Calculated properties

| Compound | Space group | Method | Result |
|---|---|---|---|
| orthorhombic La2NiRh2 | Cmce | r2SCAN | electrons per atom (filled shells, Rh 4d) 8.3; band centre from the Fermi level (filled shells, Rh 4d) -2.53 eV |
| monoclinic Zr3SnO8 | Cm | optPBE-vdW | volume 15.1 Å³ per atom |